Calculated properties

Ca2PBr (R-3m), temperature: 300, mass of: P, mass: 74.9 | Boltzmann equation in r2SCAN+rVV10, with P's mass set to 74.9 | mean lattice thermal conductivity at 300 K by the Boltzmann equation in r2SCAN, with one element's mass changed: 2.77 W/(m K) | lattice thermal conductivity in its best direction at 300 K by the Boltzmann equation in r2SCAN, with one element's mass changed: 3.19 W/(m K) | lattice thermal conductivity in its worst direction at 300 K by the Boltzmann equation in r2SCAN, with one element's mass changed: 1.92 W/(m K) | ratio of the best direction's lattice thermal conductivity to the worst's at 300 K by the Boltzmann equation in r2SCAN, with one element's mass changed: 1.66 | mean lattice thermal conductivity with one isotope of each element at 300 K by the Boltzmann equation in r2SCAN, with one element's mass changed: 2.79 W/(m K) | mean width of the phonons, as a share of their frequency, at 300 K by the Boltzmann equation in r2SCAN, with one element's mass changed: 2.28 %